Calculated properties

Formula & Space group & Functional & Result \\
\hline
NbCr₂Ba₃O₉ & P-3m1, trigonal & r²SCAN+U & per-atom electron population of the occupied Ba(5p) states 5.9; band center ε_5p − EF of occupied Ba states -10.74 eV; per-atom electron population of the occupied Cr(3d) states 4.0; band center ε_3d − EF of occupied Cr states -2.92 eV; per-atom electron population of the occupied Nb(4d) states 2.7; band center ε_4d − EF of occupied Nb states -4.30 eV \\
Ca3PtGa3Ge2 & P-62m & r²SCAN & per-atom electron population of the occupied Ge(4s) states 1.5; band center ε_4s − EF of occupied Ge states -8.14 eV; per-atom electron population of the occupied Ge(4p) states 3.5; band center ε_4p − EF of occupied Ge states -1.97 eV \\
Zn₅IrRh₂ & I4/mmm, tetragonal & r²SCAN & per-atom electron population of the occupied Rh(4d) states 8.8; band center ε_4d − EF of occupied Rh states -2.33 eV; per-atom electron population of the occupied Ir(5d) states 8.5; band center ε_5d − EF of occupied Ir states -2.67 eV; per-atom electron population of the occupied Zn(3d) states 10; band center ε_3d − EF of occupied Zn states -7.43 eV \\
Al₆AuRu₅ & Immm, orthorhombic & r²SCAN & per-atom electron population of the occupied Ru(4d) states 7.7; band center ε_4d − EF of occupied Ru states -2.10 eV; per-atom electron population of the occupied Au(5d) states 9.5; band center ε_5d − EF of occupied Au states -5.93 eV; per-atom electron population of the occupied Al(3p) states 2.0; band center ε_3p − EF of occupied Al states -3.93 eV \\
NaLi₃N₄O₁₂ & R32, rhombohedral & r²SCAN & per-atom electron population of the occupied N(2p) states 1.8; band center ε_2p − E_VBM of occupied N states -7.89 eV; per-atom electron population of the occupied O(2p) states 4.5; band center ε_2p − E_VBM of occupied O states -3.25 eV \\
Al₂Pd₃Ti₄ & C2/m, monoclinic & r²SCAN & per-atom electron population of the occupied Ti(3d) states 2.9; band center ε_3d − EF of occupied Ti states -1.72 eV; per-atom electron population of the occupied Pd(4d) states 9.2; band center ε_4d − EF of occupied Pd states -3.99 eV; per-atom electron population of the occupied Al(3p) states 2.5; band center ε_3p − EF of occupied Al states -2.96 eV \\
InNaCs₂At₆ & Fm-3m, cubic & r²SCAN+rVV10 & per-atom electron population of the occupied At(6p) states 5.4; band center ε_6p − E_VBM of occupied At states -1.29 eV \\
Pa₂CmO₆ & P-3m1, trigonal & r²SCAN & per-atom electron population of the occupied Pa(6d) states 1.4; band center ε_6d − EF of occupied Pa states -6.74 eV; per-atom electron population of the occupied Pa(5f) states 1.6; band center ε_5f − EF of occupied Pa states -3.87 eV; per-atom curium 6d orbital population (occupied states) 1.1; occupied Cm 6d band center relative to the Fermi level -5.89 eV \\
Ru₂Bi₅O₁₂ & C2/m, monoclinic & r²SCAN & per-atom electron population of the occupied O(2p) states 4.9; band center ε_2p − E_VBM of occupied O states -3.55 eV \\
Al₂Pd₃Nb & P4/mmm, tetragonal & r²SCAN & per-atom electron population of the occupied Nb(4d) states 4.2; band center ε_4d − EF of occupied Nb states -2.10 eV; per-atom electron population of the occupied Pd(4d) states 9.3; band center ε_4d − EF of occupied Pd states -4.11 eV; per-atom electron population of the occupied Al(3p) states 2.2; band center ε_3p − EF of occupied Al states -4.39 eV \\
Y2Ni3Ga6 & P-62m & r²SCAN & per-atom electron population of the occupied Y(4d) states 2.0; band center ε_4d − EF of occupied Y states -2.50 eV; per-atom electron population of the occupied Ni(3d) states 8.9; band center ε_3d − EF of occupied Ni states -1.84 eV; per-atom electron population of the occupied Ga(4s) states 1.1; band center ε_4s − EF of occupied Ga states -6.49 eV \\
Y₆CP₂Te₃ & C2/m, monoclinic & r²SCAN & per-atom electron population of the occupied Y(4d) states 2.0; per-atom electron population of the occupied C(2p) states 3.4; band center ε_2p − EF of occupied C states -2.26 eV; per-atom electron population of the occupied P(3p) states 4.0; band center ε_3p − EF of occupied P states -3.25 eV; per-atom electron population of the occupied Te(5s) states 1.6 \\
RhPtBa₂N₂ & Pmmm, orthorhombic & r²SCAN & per-atom electron population of the occupied N(2p) states 4.2; band center ε_2p − EF of occupied N states -4.03 eV \\
V2Cr4Al3C3 & C2/c & r²SCAN & per-atom electron population of the occupied V(3d) states 3.9; band center ε_3d − EF of occupied V states -2.76 eV; per-atom electron population of the occupied Cr(3d) states 5.1; band center ε_3d − EF of occupied Cr states -2.65 eV; per-atom electron population of the occupied Al(3p) states 2.3; band center ε_3p − EF of occupied Al states -3.71 eV \\
IrLa₂Si & Amm2, orthorhombic & r²SCAN & per-atom electron population of the occupied La(5d) states 2.1; band center ε_5d − EF of occupied La states -2.11 eV; per-atom electron population of the occupied La(4f) states 0.2; band center ε_4f − EF of occupied La states -1.58 eV; per-atom electron population of the occupied Ir(5d) states 8.0; band center ε_5d − EF of occupied Ir states -2.60 eV \\
Ga₂Ru₃Hf & P-3m1, trigonal & r²SCAN & per-atom electron population of the occupied Hf(5d) states 2.8; band center ε_5d − EF of occupied Hf states -2.93 eV; per-atom electron population of the occupied Ru(4d) states 7.4; band center ε_4d − EF of occupied Ru states -2.14 eV; per-atom electron population of the occupied Ga(4s) states 1.0; band center ε_4s − EF of occupied Ga states -7.29 eV \\
Rh₆LaGe₃As & P-6m2, hexagonal & r²SCAN & per-atom electron population of the occupied La(5d) states 2.2; band center ε_5d − EF of occupied La states -3.08 eV; per-atom electron population of the occupied La(4f) states 0.2; band center ε_4f − EF of occupied La states -2.02 eV; per-atom electron population of the occupied Rh(4d) states 8.3; band center ε_4d − EF of occupied Rh states -2.79 eV \\
ZnCuLa₂ & P4/mmm, tetragonal & r²SCAN & per-atom electron population of the occupied La(5d) states 2.5; band center ε_5d − EF of occupied La states -1.73 eV; per-atom electron population of the occupied La(4f) states 0.2; band center ε_4f − EF of occupied La states -1.19 eV; per-atom electron population of the occupied Cu(3d) states 9.7; band center ε_3d − EF of occupied Cu states -3.02 eV \\
In₂La₄S & C2/m, monoclinic & r²SCAN & per-atom electron population of the occupied La(5d) states 2.0; band center ε_5d − EF of occupied La states -1.62 eV; per-atom electron population of the occupied La(4f) states 0.1; band center ε_4f − EF of occupied La states -1.46 eV; per-atom electron population of the occupied In(5s) states 1.2; band center ε_5s − EF of occupied In states -5.17 eV \\
MnOHCl & Pnma, orthorhombic & r²SCAN+U+rVV10 & per-atom electron population of the occupied Cl(3p) states 5.6; band center ε_3p − E_VBM of occupied Cl states -2.99 eV \\
Ti₃NiS₆ & P-31c, trigonal & r²SCAN & per-atom electron population of the occupied Ni(3d) states 8.6; band center ε_3d − EF of occupied Ni states -2.47 eV; per-atom electron population of the occupied Ti(3d) states 2.7; band center ε_3d − EF of occupied Ti states -3.43 eV; per-atom electron population of the occupied S(3p) states 4.6; band center ε_3p − EF of occupied S states -4.00 eV \\
PuTl₄O₅ & I4/m, tetragonal & r²SCAN+U & per-atom electron population of the occupied Pu(5f) states 4.7; band center ε_5f − E_VBM of occupied Pu states -2.26 eV; per-atom electron population of the occupied O(2p) states 4.6; band center ε_2p − E_VBM of occupied O states -2.75 eV \\
dipotassium triselenide & Cmc2₁, orthorhombic & r²SCAN+rVV10 & per-atom electron population of the occupied K(3p) states 6.0; band center ε_3p − E_VBM of occupied K states -13.57 eV; per-atom electron population of the occupied Se(4p) states 4.6; band center ε_4p − E_VBM of occupied Se states -2.27 eV \\
La₅Ge₂Te₂ & Cmce, orthorhombic & r²SCAN+rVV10 & per-atom electron population of the occupied Ge(4p) states 2.9; band center ε_4p − EF of occupied Ge states -1.79 eV; per-atom electron population of the occupied Te(5s) states 1.6; band center ε_5s − EF of occupied Te states -12.03 eV; per-atom electron population of the occupied Te(5p) states 4.4; band center ε_5p − EF of occupied Te states -3.84 eV \\